Calculated properties

* carbon dioxide [R-3c]: BLYP+D3 conventional cell volume (hexagonal axes) 962.3 Å³, number of formula units Z 24
* TiSnSe4 [P2221]: PET-MAD-S 1.6 (machine-learned potential) conventional cell volume (12 atoms) 366.7 Å³
* zinc-blende magnesium selenide [F-43m]: HSE06 conventional cell volume (Z = 4) 211.0 Å³
* Cs2LiTlCl6 [Fm-3m]: SevenNet-l3i5 (machine-learned potential) conventional cell volume 1196 Å³, number of formula units Z 4